RbRhUSe3 [Cmcm] / r2SCAN+rVV10 / energy above the convex hull: 39 meV/atom / cohesive energy: 4.67 eV/atom / DOS(E_F): 0.35 per eV per atom / Sommerfeld parameter γ from the bare DOS at E_F: 4.98 mJ/(mol K²) / crystallographic density D_x: 7.05 g/cm³ / heat of formation with spin-orbit effects included: -1.223 eV/atom
Nb6NiC4 [Cmcm] / r2SCAN meta-GGA / energy above the convex hull: 16 meV/atom / cohesive energy: 7.30 eV/atom / DOS(E_F): 0.47 per eV per atom / Sommerfeld parameter γ from the bare DOS at E_F: 12.2 mJ/(mol K²) / crystallographic density D_x: 7.92 g/cm³
CeInOS2 [P4/nmm] / r2SCAN meta-GGA / energy above the convex hull: 1 meV/atom / cohesive energy: 5.12 eV/atom / DOS(E_F): 0.70 per eV per atom / Sommerfeld parameter γ from the bare DOS at E_F: 8.20 mJ/(mol K²) / crystallographic density D_x: 5.58 g/cm³
Sr4PtAu3 [Pmm2] / r2SCAN meta-GGA / energy above the convex hull: 6 meV/atom / cohesive energy: 3.73 eV/atom / DOS(E_F): 0.48 per eV per atom / Sommerfeld parameter γ from the bare DOS at E_F: 8.96 mJ/(mol K²) / crystallographic density D_x: 8.23 g/cm³ / heat of formation with spin-orbit effects included: -0.824 eV/atom
Ti8In [I4/mmm] / r2SCAN meta-GGA / energy above the convex hull: 33 meV/atom / cohesive energy: 4.48 eV/atom / DOS(E_F): 0.92 per eV per atom / Sommerfeld parameter γ from the bare DOS at E_F: 19.53 mJ/(mol K²) / crystallographic density D_x: 5.17 g/cm³
BaSrNi2P2 [P-3m1] / r2SCAN meta-GGA / energy above the convex hull: 109 meV/atom / cohesive energy: 4.22 eV/atom / DOS(E_F): 0.70 per eV per atom / Sommerfeld parameter γ from the bare DOS at E_F: 9.84 mJ/(mol K²) / crystallographic density D_x: 5.35 g/cm³
Ag4Te3S8 [R-3m] / r2SCAN meta-GGA / energy above the convex hull: 117 meV/atom / cohesive energy: 2.75 eV/atom / DOS(E_F): 0.13 per eV per atom / Sommerfeld parameter γ from the bare DOS at E_F: 4.8 mJ/(mol K²) / crystallographic density D_x: 5.09 g/cm³ / heat of formation with spin-orbit effects included: 0.054 eV/atom
Ca2Pd4AgSb3 [P-4m2] / r2SCAN meta-GGA / energy above the convex hull: 43 meV/atom / cohesive energy: 3.81 eV/atom / DOS(E_F): 0.45 per eV per atom / Sommerfeld parameter γ from the bare DOS at E_F: 10.7 mJ/(mol K²) / crystallographic density D_x: 7.45 g/cm³ / heat of formation with spin-orbit effects included: -0.702 eV/atom
PdCu2Au2 [Cmc21] / r2SCAN meta-GGA / energy above the convex hull: 64 meV/atom / cohesive energy: 3.80 eV/atom / DOS(E_F): 0.32 per eV per atom / Sommerfeld parameter γ from the bare DOS at E_F: 3.80 mJ/(mol K²) / crystallographic density D_x: 14.03 g/cm³ / heat of formation with spin-orbit effects included: -0.060 eV/atom
Mg5Pd2In5 [C2/m] / r2SCAN meta-GGA / energy above the convex hull: 58 meV/atom / cohesive energy: 2.69 eV/atom / DOS(E_F): 0.36 per eV per atom / Sommerfeld parameter γ from the bare DOS at E_F: 10.2 mJ/(mol K²) / crystallographic density D_x: 5.80 g/cm³
LaZrTaN3 [P21/m] / r2SCAN meta-GGA / energy above the convex hull: 54 meV/atom / cohesive energy: 6.93 eV/atom / DOS(E_F): 0.29 per eV per atom / Sommerfeld parameter γ from the bare DOS at E_F: 4.08 mJ/(mol K²) / crystallographic density D_x: 9.39 g/cm³ / heat of formation with spin-orbit effects included: -1.608 eV/atom
La5PtZn4 [P4/mmm] / r2SCAN meta-GGA / energy above the convex hull: 32 meV/atom / cohesive energy: 3.62 eV/atom / DOS(E_F): 0.79 per eV per atom / Sommerfeld parameter γ from the bare DOS at E_F: 18.6 mJ/(mol K²) / crystallographic density D_x: 7.33 g/cm³ / heat of formation with spin-orbit effects included: -0.490 eV/atom
PtCuSb [Cmce] / r2SCAN meta-GGA / energy above the convex hull: 102 meV/atom / cohesive energy: 4.29 eV/atom / DOS(E_F): 0.34 per eV per atom / Sommerfeld parameter γ from the bare DOS at E_F: 2.43 mJ/(mol K²) / crystallographic density D_x: 11.96 g/cm³ / heat of formation with spin-orbit effects included: -0.223 eV/atom
MgHfCo4 [F-43m] / r2SCAN meta-GGA / energy above the convex hull: 10 meV/atom / cohesive energy: 4.66 eV/atom / DOS(E_F): 1.20 per eV per atom / Sommerfeld parameter γ from the bare DOS at E_F: 16.98 mJ/(mol K²) / crystallographic density D_x: 9.12 g/cm³ / heat of formation with spin-orbit effects included: -0.162 eV/atom
HfZr2Rh [Cmcm] / r2SCAN meta-GGA / energy above the convex hull: 30 meV/atom / cohesive energy: 6.24 eV/atom / DOS(E_F): 0.98 per eV per atom / Sommerfeld parameter γ from the bare DOS at E_F: 9.20 mJ/(mol K²) / crystallographic density D_x: 9.36 g/cm³ / heat of formation with spin-orbit effects included: -0.446 eV/atom
Ca2NiSn3 [Cm] / r2SCAN meta-GGA / energy above the convex hull: 82 meV/atom / cohesive energy: 3.59 eV/atom / DOS(E_F): 0.58 per eV per atom / Sommerfeld parameter γ from the bare DOS at E_F: 8.28 mJ/(mol K²) / crystallographic density D_x: 5.61 g/cm³ / heat of formation with spin-orbit effects included: -0.491 eV/atom
LaFeCoAs2 [I-4m2] / r2SCAN meta-GGA / energy above the convex hull: 170 meV/atom / cohesive energy: 4.52 eV/atom / DOS(E_F): 0.48 per eV per atom / Sommerfeld parameter γ from the bare DOS at E_F: 5.60 mJ/(mol K²) / crystallographic density D_x: 7.32 g/cm³
CuAu4ZnAl2 [R-3m] / r2SCAN meta-GGA / energy above the convex hull: 32 meV/atom / cohesive energy: 3.54 eV/atom / DOS(E_F): 0.22 per eV per atom / Sommerfeld parameter γ from the bare DOS at E_F: 4.08 mJ/(mol K²) / crystallographic density D_x: 13.05 g/cm³ / heat of formation with spin-orbit effects included: -0.280 eV/atom
CoRuRh4 [Pmmm] / r2SCAN meta-GGA / energy above the convex hull: 66 meV/atom / cohesive energy: 5.41 eV/atom / DOS(E_F): 1.24 per eV per atom / Sommerfeld parameter γ from the bare DOS at E_F: 17.52 mJ/(mol K²) / crystallographic density D_x: 11.87 g/cm³
BaY5Bi6 [C2/m] / r2SCAN+rVV10 / energy above the convex hull: 57 meV/atom / cohesive energy: 4.35 eV/atom / DOS(E_F): 0.23 per eV per atom / Sommerfeld parameter γ from the bare DOS at E_F: 6.4 mJ/(mol K²) / crystallographic density D_x: 7.68 g/cm³ / heat of formation with spin-orbit effects included: -1.080 eV/atom
YAu3Al3 [P21/m] / r2SCAN meta-GGA / energy above the convex hull: 45 meV/atom / cohesive energy: 4.24 eV/atom / DOS(E_F): 0.36 per eV per atom / Sommerfeld parameter γ from the bare DOS at E_F: 5.95 mJ/(mol K²) / crystallographic density D_x: 9.65 g/cm³ / heat of formation with spin-orbit effects included: -0.675 eV/atom
YMg5Pt6 [P2/m] / r2SCAN meta-GGA / energy above the convex hull: 47 meV/atom / cohesive energy: 4.83 eV/atom / DOS(E_F): 0.24 per eV per atom / Sommerfeld parameter γ from the bare DOS at E_F: 6.8 mJ/(mol K²) / crystallographic density D_x: 11.59 g/cm³ / heat of formation with spin-orbit effects included: -0.899 eV/atom
PdAg2Zn3 [Cmmm] / r2SCAN meta-GGA / energy above the convex hull: 36 meV/atom / cohesive energy: 2.59 eV/atom / DOS(E_F): 0.27 per eV per atom / Sommerfeld parameter γ from the bare DOS at E_F: 3.78 mJ/(mol K²) / crystallographic density D_x: 9.58 g/cm³
SrMgCu10 [Pmmm] / r2SCAN meta-GGA / energy above the convex hull: 29 meV/atom / cohesive energy: 3.57 eV/atom / DOS(E_F): 0.30 per eV per atom / Sommerfeld parameter γ from the bare DOS at E_F: 8.5 mJ/(mol K²) / crystallographic density D_x: 7.09 g/cm³